We ran r2SCAN on Cu2InGaSe2S2 (space group Fmm2) and found that its Se–neighbour distance averaged over the 4 closest atoms is 2.467 Å.